| crystal | space group | method | result |
|---|---|---|---|
| LaPt2B | P6_222 | DFT-r2SCAN | conventional cell volume (Z = 3) 213.0 Å³; volume per atom 17.75 Å³ |
| Tc5RuSb | P2_1/m | DFT-r2SCAN | volume of the conventional unit cell 208.9 Å³; number of formula units Z 2; volume per atom 14.92 Å³ |
| Cs7GdO5 | F-43m | DFT-PBE | unit-cell volume 2199 Å³; number of formula units Z 4 |
| jarlite-type Na2Sr7Al6F34 | - | DFT-r2SCAN | unit-cell volume (Z = 2) 1231 Å³; volume per atom 12.56 Å³ |